DFT results

DFT-r2SCAN run on YAgO2 (space group P2/m) finished: unit cell volume = 123.9 Å³, number of formula units Z = 2, volume per atom = 15.49 Å³
DFT-HSE06 run on MgNZr₂ (space group C2/m) (remark: doubtful) finished: unit cell volume = 143.2 Å³, number of atoms in the cell = 8